Calculated properties

- Bi₂₅GaO₃₉ (space group P1, no. 1), tin dopant on a bismuth site (SnBi), Wyckoff position 1a (0.25, 0.07, 0.58): DD-RSH-CAM transition level (+/-) above E_v 2.40 eV, transition level (+/-) below E_c 1.65 eV
- CdSO₄·H₂O (space group P2₁/c, no. 14), chlorine dopant on an oxygen site (ClO), Wyckoff 4e, x = 0.28, y = 0.1, z = 0.23: DD-RSH-CAM transition level (+/-) above E_v 5.64 eV, transition level (+/-) below E_c 2.68 eV